| formula | space group | functional | peak figure of merit with electrons at 900 K for the lattice scaled from 300 K |
|---|---|---|---|
| Ag2PdO3 | C2/m | derived from AMSET without the carriers' screening of phonons (r²SCAN's bands fitted to HSE06's, with spin-orbit coupling), and from the phonons' Boltzmann equation (r²SCAN) | 1.28 |